Calculations on Cs4Ni2Ti2O9 (#5) (transition: Néel) with r2SCAN+U fit to orders yield a Curie-Weiss temperature from energy mapping of -997 K, a spin-wave bandwidth (total-energy mapping method) of 181 meV and a spin-wave velocity v_sw from exchange constants fitted to different magnetic orders of 68.0 km/s. In the lab, CoCl2 (R-3m) shows a Curie-Weiss temperature of 38.1 K (CdCl2 type, magnetic susceptibility). Calculations on CdCl2-type CoCl2 (R-3m) (transition: Néel) with r2SCAN+U+rVV10 fit to orders yield a Curie-Weiss temperature from energy mapping of 28 K, a spin-wave bandwidth (total-energy mapping method) of 10 meV and a spin-wave velocity v_sw from exchange constants fitted to different magnetic orders of 0.5 km/s.